First-principles data

Q: What does GGA-PBEsol give for GaCo6Mn5 (space group Cmmm, #65)?
A: The average current spin polarisation with electron–phonon scattering alone is 72 %, the highest spin polarisation of the phonon-limited conductivity along any direction is 75 %, the magnitude of the mean phonon-limited current spin polarization is 72 % and the ρph(300 K) along the most conductive axis is 30.76 μΩ cm.

Task: estimate the r2SCAN meta-GGA result for PtNi (space group P-1, #2).
Answer: fractional change in magnetic moment per fractional change in volume 0.79 and modulus of hydrostatic compression 219 GPa

Task: estimate the r2SCAN meta-GGA result for an isolated In impurity in rock-salt vanadium mononitride (space group Fm-3m, #225) (remark: it replaces V; with a chemical potential of -1.42 eV for the replaced atom).
Answer: solution energy E_sol (elemental solute reference) 3.11 eV

Task: estimate the DFT-LDA result for KAsSeTe (space group R3m, #160).
Answer: atomic volume 28 Å³ per atom

Q: What does r2SCAN+U give for SrMn3O13P3 (space group P21/m, #11)?
A: The average Bader volume per Sr atom is 16.6 Å3, the average Bader volume per Mn atom is 8.4 Å3, the average Bader volume per P atom is 2.8 Å3 and the average Bader volume per O atom is 14.6 Å3.

Q: What does r2SCAN + SOC give for electrons as charge carriers in CuYBaTeSe2 (space group Cmcm, #63) (remark: The undoped crystal's own electrons and holes change the coefficient by 10 μV/K or more up to 10¹⁸ per cm³ at 900 K, and the second set's often at heavier doping and lower temperature too. Those values hang on the gap, and on giving electrons and holes the same relaxation time. r2SCAN usually makes a gap too narrow. HSE06 gives these bands a gap of 1.32 eV)?
A: The thermopower at 600 K for a doping level of 1e+18 cm⁻³ is -541 μV K⁻¹, the thermopower at 600 K for a doping level of 1e+19 cm⁻³ is -344 μV K⁻¹, the thermopower at 600 K for a doping level of 1e+20 cm⁻³ is -160 μV K⁻¹ and the thermopower at 600 K for a doping level of 1e+21 cm⁻³ is -45 μV K⁻¹.

Q: What does r2SCAN meta-GGA give for indium(I) sulfide (In2S) (space group P63/mmc, #194)?
A: The atomic volume is 26 Å³ per atom.

Q: What does r2SCAN meta-GGA give for Pd2Ge (space group P4/nmm)?
A: The width of the energy range where the principal components of Re ε differ in sign is 0.00 eV and the average interband ε₂ between 800 and 2500 nm is 41.

Task: estimate the r2SCAN meta-GGA result for La3Pt8Ag (space group R3m).
Answer: average Bader volume per La atom 19.2 Å3, average Bader volume per Pt atom 19.5 Å3 and average Bader volume per Ag atom 18.6 Å3

Q: What does r2SCAN+rVV10 give for TbDyNBrCl2 (space group C2/m) (remark: 4f levels left out)?
A: The hull distance is 5 meV per atom and the calculated density is 5.91 g/cc.

Q: What does r2SCAN meta-GGA give for MgAu8Al2 (space group C2/m)?
A: The elastic stiffness C11 is 152 GPa, the elastic stiffness C12 is 120 GPa, the elastic stiffness C13 is 98.7 GPa, the elastic stiffness C22 is 169 GPa, the elastic stiffness C23 is 123 GPa and the elastic stiffness C33 is 169 GPa.

Task: estimate the HSE06 hybrid DFT result for VCs2Br5Cl (space group Fmm2, #42).
Answer: maximum magnitude of the atomic-sphere moment μ(V) 0.99 Bohr magnetons

Q: What does PBEsol+DMFT at 600 K with J = 0.55 eV and a fixed double counting give for Mn2Mo3TiB4 (space group Amm2, #38) (j: 0.55, double counting: fixed, bands: pbesol, kelvin: 600)?
A: The DMFT magnetic-ion character of the band-edge states (lesser of the two edge values, 0 if there is no gap or a broad band defines it) is 0.00 %.

Q: What does r2SCAN+rVV10 shifted to the HSE06 gap give for Rb3Pb2Br5Cl2 (space group I4/mmm)?
A: The static refractive index n(0) is 1.91, the optical permittivity ε_opt is 3.67, the 589 nm refractive index is 2.05, the double refraction at long wavelengths is 0.099, the birefringence at a wavelength of 589 nm is 0.182 and the energy at which direct absorption first reaches 1 per micrometre is 2.64 eV.

Q: What does r2SCAN+rVV10 give for C16H14N2O4S (space group P-1, #2)?
A: The hole mass along the a-axis is 3.0 m0 and the hole effective mass mh* at 21° from [001] is 46 m0.

Task: estimate the r2SCAN meta-GGA result for Zr3TiMn8 (space group P3m1).
Answer: B0 84 GPa

Task: estimate the GGA-PBEsol result for cadmium selenide (CdSe) (space group P42/mnm, #136) ([110]–[001] shear strain: +1.2%).
Answer: lowest q = 0 optical phonon frequency ν_opt (minus sign if imaginary) 12.67 cm^-1

Task: estimate the r2SCAN meta-GGA result for La8Ge5Sb (space group I-4).
Answer: (ρλ)_max (worst transport axis) 70.5 ×10⁻¹⁶ Ω m²

Task: estimate the r2SCAN with HSE06 band edges result for F on the O site in monosodium phosphoramidate (NaPO3NH3) (space group P63, #173).
Answer: luminescence band width at 300 K for capture of a hole by the defect with charge -1 1.03 eV

Task: estimate the r2SCAN meta-GGA result for RbCuMnS3 (space group P21/m).
Answer: number of 3p electrons per sulfur atom in filled states 4.8 and occupied S 3p band center relative to the Fermi level -3.55 eV

Q: What does r2SCAN+rVV10 give for Sn0.39Zn0.35Mg0.26O1.39 glass (remark: a learned potential made the glass)?
A: The mass density (ρ) is 5.641 g/cc, the tensile modulus is 122.217 GPa, the mean coordination of the cations is 5.094, the average bond length is 2.042 Å and the formation energy is -1.967 eV per atom.

Q: What does r2SCAN meta-GGA give for Co7Ce2B3 (space group P6/mmm, #191)?
A: The saturation magnetisation μ_0M_s is 0.32 T.

Task: estimate the r2SCAN+rVV10 result for tetragonal rubidium hexaiodotellurate (100) (I-terminated, with I and Rb2TeI2 beneath).
Answer: change in distance of the outermost I atoms from the slab midplane on relaxation -0.03 Å

Task: estimate the r2SCAN meta-GGA result for PdRh2Y3 (space group P4/mmm, #123).
Answer: (ρλ)_max (worst transport axis) 15.0 ×10⁻¹⁶ Ω m²

Q: What does HSE06 hybrid DFT give for Al3CoCu2 (space group P4/mmm, #123)?
A: The density of states N(E) averaged over approximately EF ± 0.2 eV is 0.120 states/eV per atom, the spin polarisation of the electronic states near the Fermi level is 15.00 % and the maximum atom-resolved spin moment is 1.075 Bohr magnetons.

Q: What does r2SCAN meta-GGA give for Mg6Se5S (space group C2/m, #12)?
A: The F_vib(50 K) is 32 meV per atom, the F_vib(100 K) is 29 meV per atom, the F_vib(200 K) is 12 meV per atom, the F_vib(298 K) is -16 meV per atom, the F_vib(600 K) is -144 meV per atom and the F_vib(1000 K) is -373 meV per atom.

Q: What does optB88-vdW give for Al2Co3Si3O12 (space group Ia-3d, #230)?
A: The formation energy is -2.4 eV per atom.

Q: What does r2SCAN meta-GGA give for InRh4Sc5 (space group P4/mmm, #123) (remark: metallic, and in good metals electrons carry most of the heat)?
A: The K/G is 3.44, the longitudinal speed of sound is 4.30 km s⁻¹, the transverse speed of sound is 1.97 km s⁻¹, the average sound speed v_avg is 2.22 km s⁻¹, the θ_Debye is 253 K and the minimal lattice thermal conductivity (k_min) is 0.67 W/m-K.

Task: estimate the r2SCAN meta-GGA result for Sc2Pd (space group P-62m).
Answer: plasma energy ħω_p 2.38 eV, RMS Fermi velocity 1.94 ×10⁵ m/s, ρ0 × λ 20.0 ×10⁻¹⁶ Ω m², lowest free-carrier plasma energy 1.56 eV, ħω_p (max) 3.48 eV and resistivity–mean free path product along the best axis 11.1 ×10⁻¹⁶ Ω m²

Q: What does r2SCAN+U give for Co2SiO4 (space group Pnma)?
A: The F_vib(50 K) is 78 meV per atom, the F_vib(100 K) is 77 meV per atom, the F_vib(200 K) is 69 meV per atom, the F_vib(298 K) is 55 meV per atom, the F_vib(600 K) is -22 meV per atom and the F_vib(1000 K) is -178 meV per atom.

Q: What does r2SCAN meta-GGA give for AlTiPt2 (space group I4/mmm, #139)?
A: The EFG Vzz (Ti) is -1.66 ×10²¹ V/m², the ηQ(Ti) is 0.00, the Ti quadrupolar coupling constant CQ (absolute value) is 9.91 MHz, the maximum titanium nuclear quadrupole resonance (NQR) frequency is 2.12 MHz, the EFG Vzz (Al) is -1.17 ×10²¹ V/m² and the ηQ(Al) is 0.00.

Task: estimate the r2SCAN meta-GGA result for Ba4P2O (space group Cmce, #64).
Answer: atomic volume 32 Å³ per atom